Calculated properties

Q: What does DFT-PBEsol give for magnesium cadmium indium oxide (MgCdIn$_{4}$O$_{8}$) in F-43m, no. 216 (remark: without LO-TO splitting)?
A: The highest-frequency Γ mode without LO–TO splitting is 606 cm^-1.

Task: estimate the DFT (r2SCAN) result for Dy2O2S in P-3m1 (at 600 K).
Answer: lattice thermal conductivity (κ$_{l}$) along [100] 8.2 W m-1 K-1, LTC along the b-axis 8.2 W m-1 K-1 and lattice thermal conductivity κ$_{l}$ in the c direction 5.5 W m-1 K-1

Task: estimate the r2SCAN+rVV10 result for Hg$_{3}$ZrTe$_{2}$Br$_{6}$ in C2/m, no. 12.
Answer: average Hg Bader charge 0.34 e, average Zr Bader charge 2.26 e, average Te Bader charge 0.16 e and average Br Bader charge -0.60 e

Task: estimate the r2SCAN+rVV10 result for the (011) face of barium tin oxide (Ba$_{3}$SnO) in Imma, no. 74 (outermost layer a half layer of Ba, subsurface Ba$_{2}$Sn).
Answer: work function φ 2.73 eV

Task: estimate the r2SCAN+U+rVV10 result for TlCrCl3 in Pnma.
Answer: molecular-field ordering temperature 74 K, Curie–Weiss temperature 26 K, magnon bandwidth W 16 meV and maximum spin wave speed c$_{max}$ 2.8 km s⁻¹

Q: What does DFT (r2SCAN) give for scandium bismuth nitride (Sc$_{4}$Bi$_{2}$N) in I4/mmm, no. 139?
A: The imaginary part of the interband dielectric function at 3 eV is 11 and the imaginary part of the interband dielectric function at 5 eV is 10.

Task: estimate the hybrid DFT (HSE06) result for barium scandium iridium oxide (Ba$_{2}$ScIrO$_{6}$) in Fm-3m, no. 225.
Answer: calculated electronic band gap 0.64 eV

Task: estimate the DFT (r2SCAN) result for V$_{5}$P$_{3}$N in P6$_{3}$/mcm, no. 193.
Answer: electronic density of states at the Fermi level N(E$_{F}$) 0.59 per eV per atom

Q: What does rev-vdW-DF2 give for MoS4 in Cmmm?
A: The atomic volume is 17.2 Å³ per atom.

Q: What does DFT (r2SCAN) give for V$_{\mathrm{O}}^{0}$ in copper bismuth oxide (Cu$_{7}$BiO$_{12}$) in Im-3, no. 204 (40-atom simulation cell)?
A: The D(E) averaged from about 0.4 eV below to about 0.4 eV above E$_{F}$ is 0.422 states/eV per atom.

Task: estimate the r2SCAN + spin-orbit coupling result for Pb2CdUO6 in P21/c.
Answer: SOC-induced valence-band spin splitting 0.00 meV, VB spin-splitting coefficient α 0.00 eV Å, conduction-band spin splitting 0.00 meV and conduction-band spin-splitting constant α 0.00 eV Å

Task: estimate the DFT (r2SCAN) result for RuIr intermetallic in Pmmn, no. 59.
Answer: wavelength of the dip in reflectivity 650 nm and reflectance at the dip 64 %

Task: estimate the DFT (r2SCAN) result for TaCo$_{4}$Zn intermetallic in F-43m, no. 216.
Answer: average Ta Bader charge 1.20 e, average Co Bader charge -0.35 e and average Zn Bader charge 0.19 e

Q: What does DFT (r2SCAN) give for Sc$_{2}$CO in R-3m, no. 166?
A: The real dielectric function ε$_{1}$(633 nm) is 8.9 and the imaginary part of the relative permittivity at 633 nm is 7.5.

Task: estimate the DFT (r2SCAN) result for rhombohedral Ni$_{3}$Se$_{2}$.
Answer: room-temperature resistivity 17.0 μΩ cm

Task: estimate the DFT (r2SCAN) result for Ti$_{4}$SiP in P4/mcc, no. 124.
Answer: calculated electronic band gap 0.00 eV

Q: What does hybrid DFT (HSE06) give for Hf$_{3}$V$_{3}$C$_{5}$N in P4/mmm, no. 123 (remark: doubtful)?
A: The net magnetic moment μ is 0.25 Bohr magnetons per atom.

Task: estimate the DFT (r2SCAN) result for TlSmW2O8 in C2/c (at 300 K).
Answer: size of cubic forces relative to harmonic forces in per cent for classical thermal motion 14, percentage contribution of four-phonon processes to the scattering of heat-carrying phonons 10 and percentage of lattice thermal conductivity from wave-like tunnelling 16

Task: estimate the r2SCAN with HSE06 band edges result for V$_{\mathrm{S}}$ in Cu$_{2}$HgGeSeS$_{3}$ in Cm, no. 8 (Wyck. 2a, frac. coords. 0.89 0 0.75, most defect-favoring growth limit).
Answer: defect formation energy with E$_{F}$ halfway between the VBM and CBM 0.79 eV

Task: estimate the DFT (r2SCAN) result for the (101) face of maricite-type AgMgVO$_{4}$ (outermost layer O (out of Ag$_{2}$VO), subsurface 2 O, Ag$_{2}$V (out of Ag$_{2}$VO) and V).
Answer: out-of-plane displacement of outer oxygen atoms (positive away from the slab centre) -0.14 Å

Task: estimate the r2SCAN+rVV10 result for hexagonal antiperovskite Ba$_{3}$SbN in P6$_{3}$/mmc, no. 194.
Answer: frequency of the highest phonon mode 453 cm^-1, average phonon frequency 125 cm^-1, Debye temperature from the first moment of the phonon density of states 240 K, largest gap in the phonon spectrum 43 cm^-1, ZPE 23.3 meV atom⁻¹ and specific heat capacity at constant volume c$_{V}$ (T = 298 K) 0.217 kJ/(kg K)

Task: estimate the DFT (r2SCAN) result for Ta$_{5}$Nb$_{2}$Fe intermetallic in Pbam, no. 55.
Answer: net magnetic moment μ 0.03 Bohr magnetons per atom

Task: estimate the DFT (r2SCAN) result for LaNdCu2O4 in P-3m1.
Answer: electron density-of-states effective mass 2.3 m_0, 300 K effective density of conduction-band states N$_{C}$ 9e+19 cm^-3, CB1–CB2 separation 0.47 eV, m$_{h}$ 3.1 m_0, density of states effective mass of holes 9.6 m_0 and effective valence band density of states (300 K) 7.4e+20 cm^-3

Q: What does DFT (r2SCAN) give for silver gold oxide (AgAu$_{2}$O$_{4}$) in I4$_{1}$/a, no. 88?
A: The average Ag Bader charge is 1.05 e, the average Au Bader charge is 1.16 e and the average O Bader charge is -0.84 e.